- C10H14CdN4O4 [P-1, No. 2]: r²SCAN+rVV10 unit cell volume (Z = 1) 307.6 Å³, volume per atom 9.320 Å³
- germanium diiodide (GeI2) [R-3m, No. 166]: r²SCAN+D4 unit-cell volume (hexagonal axes) 328.2 Å³, number of atoms in the cell 9
- Zr2SrBaO6 [R3m, No. 160]: PBEsol cell volume V (hexagonal axes) 431.6 Å³, number of formula units Z 3
- BiGa3Au4Sr2 [P-4m2, No. 115]: r²SCAN volume of the unit cell (Z = 1) 230.7 Å³
- Ti4NbN5 [Immm]: PBE cell volume (20 atoms) 197.0 Å³
- β′-ZnAg [Pm-3m, No. 221]: PET-MAD-S 1.6 (machine-learned potential) unit cell volume 31.13 Å³, number of formula units Z 1
- GaTi3 [Pm-3n, No. 223]: r²SCAN conventional cell volume (8 atoms) 129.8 Å³, volume per atom 16.23 Å³
- beryllium fluoride (BeF2) [F-43m, No. 216]: PBE conventional cell volume 1312 Å³, number of formula units Z 20